First-principles data

r2SCAN+rVV10 gives SrInPuCl₆ (space group P3̄1c) a net moment per formula unit of 5.00 μB.

r2SCAN meta-GGA predicts that PtSi51 (space group P1) has a net moment per formula unit of 0.00 μB.

r2SCAN+U gives MgMo₃O₆ (space group C2) a net moment per formula unit of 2.0 μB.

r2SCAN+rVV10 gives RbKTiSe₃ (space group Cmcm) a net moment per formula unit of 0.00 μB.

r2SCAN meta-GGA gives Ti₂CoBeAl₂ (space group Cmcm) a net moment per formula unit of 1.88 μB.

HSEsol gives Li₂GaVO₄ (space group I4̄) (remark: another spin order may be lower) a net moment per formula unit of 2.0 μB.

r2SCAN+U gives Cu₂GeSiO₆ (space group Pmma) a net moment per formula unit of 0.00 μB.

LDA+SOC predicts that NiSnO₂ (space group P6₃/mmc) (remark: not the ground state) has a net moment per formula unit of 1.38 μB.

r2SCAN meta-GGA gives Mn2FeTe3 (space group R32) (remark: another spin order may be lower) a net moment per formula unit of 11.04 μB.

WC gives WRuCoPt (space group Pmmm) (remark: another spin order may be lower) a net moment per formula unit of 0.51 μB.

r2SCAN+U gives Cs₂MgMnF₆ (space group R3m) a net moment per formula unit of 0.00 μB.

DFT (PBEsol) predicts that Ni10HgAu (space group C2/m) (remark: another spin order may be lower) has a net moment per formula unit of 5.02 μB.

r2SCAN+U gives PbMn₃(BO₃)₄ (space group R32) a net moment per formula unit of 11.0 μB.

DFT-LDA predicts that CoPtNi₃ (space group R3m) (remark: another spin order may be lower) has a net moment per formula unit of 3.89 μB.

r2SCAN meta-GGA gives NbNiCo₄ (space group F4̄3m) a net moment per formula unit of 6.24 μB.

HSE06+D3 predicts that Mg₂CdTe₃ (space group Cc) has a net moment per formula unit of 0.00 μB.

r2SCAN+U gives K₂Co₃(P₂O₇)₂·2H₂O (space group P2₁/c) a net moment per formula unit of 0.00 μB.

r2SCAN+U gives RbPu₄O₁₂ (space group P1̄) a net moment per formula unit of 7.00 μB.

r2SCAN meta-GGA gives Nb₅Fe₃ (space group P4/mmm) a net moment per formula unit of 3.32 μB.

r2SCAN meta-GGA gives Co₆Zn₃SnPb₂ (space group Immm) (remark: another spin order may be lower) a net moment per formula unit of 4.35 μB.

r2SCAN+rVV10 gives Ag₂ZnSiSe₄ (space group Pc) a net moment per formula unit of 0.00 μB.

BLYP predicts that MgFeO₂ (space group P4/mmm) (remark: another spin order may be lower) has a net moment per formula unit of 4.0 μB.

r2SCAN+U gives MnZrCl₆ (space group R3) a net moment per formula unit of 5.00 μB.

r2SCAN+rVV10 gives Zr₅P₂Te₄ (space group R3̄m) a net moment per formula unit of 0.00 μB.